Calculated properties

With r2SCAN+rVV10, we obtain for YRh3Ga2 (space group Imma) a density of 8.94 g/cm³, an energy above competing phases of 19 meV/atom, a cohesive energy of 5.47 eV/atom and a states at Fermi level of 0.49 per eV per atom.
Calculations on NbOsSb (space group F-43m) with PET-OMAD yield a rise of pressure for each kelvin at fixed volume and 300 K by a learned potential of 3.39 MPa/K.
Calculations on Mn2WO6 (space group P-31c) with GGA-PBE yield a density of 6.65 g/cm³, an energy above competing phases of 43 meV/atom and a cohesive energy of 5.72 eV/atom.
With r2SCAN meta-GGA, we obtain for TiW3 (space group P4/mmm) a volume of 16 Å³ per atom.